HSE06 hybrid DFT predicts that Rb3Sr2UO6 [C2/m] has a calculated electronic band gap of 3.66 eV.